DFT results

HSE run on diamond cubic Si (#227), O-vacancy pair (O(i)–V(Si)) finished: spin magnetic moment in the +1 charge state = 1 Bohr magnetons, spin magnetic moment in the 0 charge state = 0 Bohr magnetons, spin magnetic moment in the -1 charge state = 1 Bohr magnetons
r²SCAN run on In2Y4O (#139), (103) slab, a half-occupied layer of Y termination above In finished: work function = 2.67 eV
r²SCAN run on IrMnYGe2 (#119), 193Ir Mössbauer parameters finished: iridium isomer shift referenced to metallic iridium = -0.42 mm/s
r²SCAN+rVV10 run on Y6CTe3Se2 (#12) finished: Y 4d orbital occupancy per atom = 2.1, C 2p orbital occupancy per atom = 3.3, occupied C 2p band center relative to the Fermi level = -2.64 eV, Te 5s orbital occupancy per atom = 1.6, occupied Te 5s band center relative to the Fermi level = -12.40 eV, Te 5p orbital occupancy per atom = 4.6
PBEsol+DMFT run on Mn4Al13Si4 (I-4m2), Fe substituting for Mn, 1 in 8 finished: largest screened d-shell local moment in the paramagnetic phase = 0.434 Bohr magnetons, instantaneous d-shell moment (maximum over sites) = 1.903 Bohr magnetons
r²SCAN+rVV10 run on C7H5N5 (#11) finished: ΔE_hull = 272 meV per atom, atomisation energy per atom = 5.17 eV per atom, D_calc = 1.55 g/cm³
r²SCAN run on TaNiRuRh (Pmmm) finished: V_zz(Rh) = 4.68 ×10²¹ V/m², quadrupole asymmetry parameter for rhodium = 0.37
r²SCAN run on RhCaAsF (#129) finished: D(E_F) = 0.45 per eV per atom
the study of a defect in HSE06 (with r²SCAN+rVV10's lattice and size correction) run on AlGaCu2Te4 (#82), H interstitial defect (H(i)) finished: E_C − E_D (HSE06) = 1.08 eV, defect acceptor charge transition level (CTL) relative to E_V from the HSE06 hybrid functional = 0.62 eV, depth of the deepest CTL from the closest band edge (HSE06 hybrid functional) = 0.62 eV, HSE06 ΔE_form(H_i, q = +1) at the top of the valence band with the chemical potential taken from H2 gas = 1.56 eV
GGA-PBEsol run on ordered Mg0.5Hg0.5Te (#122), pressure: 1 GPa (remark: without LO-TO splitting) finished: highest-frequency Γ mode without LO–TO splitting = 263 cm⁻¹
r²SCAN run on TiCoIrSn (F-43m) finished: net magnetic moment μ = 0.50 μB/atom
SCAN+rVV10 run on SnSi5C4Ge2 (#25), As at the C position (As(C)) (site 1 of 4), substitution level 1/16 (remark: doubtful: it includes the strain energy of another functional's geometry) finished: substitution energy E_sub = 0.66 eV
HSE run on Pa2Ac2O7 (#227) finished: computed E_g (direct) = 1.05 eV, computed E_g^SOC = 0.83 eV, computed spin-orbit-corrected direct band-gap energy = 0.83 eV
r²SCAN+rVV10 shifted to the HSE06 gap run on In2Se3 (#12) finished: principal refractive index at 589 nm (11° from a) = 2.91, refractive index along the b axis at 589 nm = 3.34, refractive index at 589 nm at 15° to the c axis = 3.60
r²SCAN + SOC run on SnCdAg2S4 (#6), electrons in the conduction band (remark: The undoped crystal's own electrons and holes change the coefficient by 10 μV/K or more up to 10¹⁹ per cm³ at 300 K, up to 10¹⁹ at 600 K and up to 10²⁰ at 900 K, and the second set's often at heavier doping and lower temperature too. Those values hang on the gap, and on giving electrons and holes the same relaxation time. r2SCAN can close a real gap. HSE06 gives these bands a gap of 0.41 eV) finished: Seebeck coefficient α for a doping density of 1e+18/cm³ at 300 K = -32 uV/K, Seebeck coefficient α for a doping density of 1e+19/cm³ at 300 K = -68 uV/K, Seebeck coefficient α for a doping density of 1e+20/cm³ at 300 K = -40 uV/K
GGA-PBEsol run on GaSnF5 (#71) finished: atomic volume = 15.9 Å3/atom